DFT results

## amorphous Si80N11H9 (density 2.334 g/cm³)
r²SCAN+rVV10 results
remark: a learned potential made the glass
Young's modulus: 118 GPa
mean coordination: 3.87
mean bond length: 2.245 Å
formation energy: 0.0448 eV/atom
pressure: 0.16 GPa

## amorphous Si90O10 at 2.385 g/cm³
r²SCAN+rVV10 results
remark: a learned potential made the glass
Young's modulus: 114.763 GPa
mean bond length: 2.274 Å
formation energy: -0.153 eV/atom
pressure: 1.462 GPa

## amorphous B55Si24N21 at 2.446 g/cm³
r²SCAN+rVV10 results
remark: a learned potential made the glass
Young's modulus: 208.976 GPa
mean coordination: 4.310
mean bond length: 1.829 Å
formation energy: -0.138 eV/atom
pressure: -2.085 GPa

## amorphous Si84C16 (density 2.224 g/cm³)
r²SCAN+rVV10 results
remark: a learned potential made the glass
Young's modulus: 119 GPa
mean bond length: 2.251 Å
formation energy: 0.294 eV/atom
pressure: -5.1 GPa

## amorphous C80H20 at 2.796 g/cm³
r²SCAN+rVV10 results
remark: a learned potential made the glass
Young's modulus: 543.965 GPa
mean coordination: 3.642
mean bond length: 1.506 Å
formation energy: 0.421 eV/atom
pressure: 17.131 GPa

## amorphous Si18C63N14H5 (density 2.781 g/cm³)
r²SCAN+rVV10 results
remark: a learned potential made the glass
Young's modulus: 293.045 GPa
mean coordination: 3.388
mean bond length: 1.611 Å
formation energy: 0.173 eV/atom
pressure: 6.594 GPa